First-principles data

When Na2CrO4-type lithium cobalt(II) phosphate is calculated with r2SCANh, the magnetic moment is 0.00 μB/formula unit.